Calculated properties

Task: estimate the r2SCAN+U result for Fe2Ta2O7 (C2/m).
Answer: VB1–VB2 splitting in the spin channel of the VBM 0.05 eV

Q: What does r2SCAN+rVV10 give for PbAm3I8 (P3m1, no. 156)?
A: The magnitude of ms(Am) with SOC is 6.53 μB and the net spin magnetisation including spin-orbit coupling is 20.54 μB per formula unit.